Calculated properties

1. ZrTiAu2In4 (Cmmm): r2SCAN meta-GGA volume 19.9 Å³ per atom
2. Cr3WSb8 (P422), -1.2% biaxial strain in the (110) plane: r2SCAN+rVV10 volume 21.1 Å³ per atom
3. AgAl7 (P4/mmm): r2SCAN+SOC volume 16.2 Å³ per atom
4. CsI6K2Sc (R3): r2SCAN+rVV10 volume 47.3 Å³ per atom